{"compound": "NbNiAs2", "space_group": "Pnma", "method": "r2SCAN", "λ × mean-squared phonon energy from r2SCAN (SOC correction included, if any) [meV²]": 144, "logarithmic average phonon frequency ω_log in r2SCAN, including any spin-orbit correction [meV]": 18.9, "Bc(0 K) [mT]": 0}
{"compound": "SrCuScSe2S", "space_group": "Cmcm", "system": "Se on S's site, in the growth that favours it most", "method": "r²SCAN with HSE06 band edges", "defect formation energy at the valence band maximum (q = 0) [eV]": 0.02}
{"compound": "WMo2", "space_group": "P-3m1", "method": "r2SCAN", "Bader volume averaged over W sites [Å³]": 16.8, "Bader volume averaged over Mo sites [Å³]": 15.2}
{"compound": "Ti2TaMn", "space_group": "P4/mmm", "system": "Mo atom occupying a Ti lattice site, 1 in every 16 substituted", "method": "HSE03", "near-Fermi-level density of states (DOS, window half-width ≈ 0.4 eV) [states/eV per atom]": 0.656}
{"compound": "Y3CuGeSe7", "space_group": "P6_3", "system": "N atom occupying a Se lattice site, 6c position, (x, y, z) = (0.09, 0.57, 0.75)", "method": "HSE06", "ε(0/−1) − Ev [eV]": 0.11, "Ec − ε(0/−1) [eV]": 1.96}
{"compound": "Ba2Pt2In", "space_group": "C2/c", "method": "r2SCAN", "Bader volume averaged over Ba sites [Å³]": 26.7, "Bader volume averaged over Pt sites [Å³]": 28.9, "Bader volume averaged over In sites [Å³]": 27.0}
{"compound": "Ca4Ti4O11", "space_group": "Pm", "method": "r²SCAN+U", "E_form [eV/atom]": -3.3}
{"compound": "BaCaSi4", "space_group": "C2221", "method": "LDA", "remark": "doubtful: it includes the strain energy of another functional's geometry", "E_form [eV/atom]": -0.4}